Simulation summary

Within r2SCAN, Cu4InSb (space group F-43m) is found to have an E_hull of 173 meV atom⁻¹, an E_coh per atom of 3.33 eV/atom, a D(E_F) of 0.32 per eV per atom, a band-structure Sommerfeld coefficient γ_band of 4.56 mJ/(mol K²), a ρ of 8.85 g/cm^3 and a formation enthalpy with spin-orbit coupling of 0.092 eV/atom.